Simulation summary

We ran PET-MAD-S 1.6 (machine-learned potential) on Zr₄PtSi [P4/mcc] and found that its conventional cell volume (Z = 2) is 240.7 Å³ and its volume per atom is 20.06 Å³.

We ran DFT-PBEsol on rock-salt LaSe [Fm-3m] and found that its conventional cell volume is 218.1 Å³, its number of atoms in the cell is 8 and its volume per atom is 27.26 Å³.

We ran MACE-MPA-0+D3(BJ) (machine-learned potential) on In2Si2O7 [C2/m] and found that its conventional cell volume is 268.9 Å³ and its number of formula units Z is 2.

When Hf₂FePtBi₂ [I4̄2d] is calculated with DFT-r2SCAN, the conventional cell volume is 505.4 Å³ and the number of formula units Z is 4.

When BiTa₃O₉ [P2₁/m] is calculated with r2SCAN+rVV10, the conventional cell volume is 331.2 Å³ and the number of atoms in the cell is 26.

We ran DFT-r2SCAN on TiMoNiAl [F4̄3m] and found that its conventional cell volume (16 atoms) is 223.4 Å³.

We ran PET-OMAD-S (machine-learned potential) on Cr3Si-type Ta₃Pt and found that its conventional cell volume (8 atoms) is 135.0 Å³.

When K₂SnI₆ [I4/m] is calculated with r2SCAN+rVV10, the conventional cell volume (Z = 2) is 726.5 Å³ and the volume per atom is 40.36 Å³.

When In₂O₃ [Pbcn] is calculated with DFT-r2SCAN, the conventional cell volume is 246.8 Å³ and the number of atoms in the cell is 20.

We ran r2SCAN+rVV10 on PdSe2Br6 [P-1] and found that its conventional cell volume (9 atoms) is 271.5 Å³.

When BaCa₇N₄ [P2₁/m] is calculated with r2SCAN+rVV10, the conventional cell volume (24 atoms) is 573.6 Å³.

We ran PET-MAD-S 1.6 (machine-learned potential) on YPb2 [P6/mmm] and found that its conventional cell volume is 87.16 Å³, its number of formula units Z is 1 and its volume per atom is 29.05 Å³.

When SrCa₃Zn₂P₄ [Amm2] is calculated with DFT-r2SCAN, the conventional cell volume is 539.2 Å³, the number of formula units Z is 2 and the volume per atom is 26.96 Å³.

We ran r2SCAN+rVV10 on 1T-HfSe₂ and found that its conventional cell volume is 75.56 Å³ and its number of formula units Z is 1.

When AgTaN2 [R-3m] is calculated with PET-OMAD-S (machine-learned potential), the conventional cell volume (hexagonal axes) is 146.3 Å³ and the number of formula units Z is 3.

When NaSnF₃ [Pnma] is calculated with DFT-r2SCAN, the conventional cell volume is 310.4 Å³ and the number of formula units Z is 4.